Computed values

r2SCAN meta-GGA run on orthorhombic ZrFeAl3 (Pnma) finished: minimum iron–aluminum bond distance d_min = 2.37 Å, minimum zirconium–iron bond distance d_min = 2.84 Å